{"formula": "NbGe2", "sg": "Cmcm", "xc": "r²SCAN", "cell volume V [Å³]": 201.0, "number of formula units Z": 4, "volume per atom [Å³]": 16.75}
{"formula": "Tl2ZnBr4", "sg": "P42/nnm", "xc": "r2SCAN+rVV10", "volume of the conventional unit cell [Å³]": 428.4, "number of atoms in the cell": 14}
{"formula": "Li3NiCoMnO6", "sg": "C2", "xc": "HSEsol", "cell volume [Å³]": 194.2, "number of formula units Z": 2, "volume per atom [Å³]": 8.090}
{"formula": "LiCaAlF6", "sg": "P312", "xc": "r²SCAN", "unit cell volume [Å³]": 103.9, "number of atoms in the cell": 9, "volume per atom [Å³]": 11.54}